Simulation summary

Calculations on C₂₂H₁₂N₆NiS₄ (space group P1̄) with r²SCAN+rVV10 yield a field gradient Vzz (Ni) of -10.1 ×10²¹ V/m², a field gradient's asymmetry (Ni) of 0.87, a quadrupole coupling size (Ni) of 39.5 MHz and a highest NQR line (Ni) of 22.1 MHz.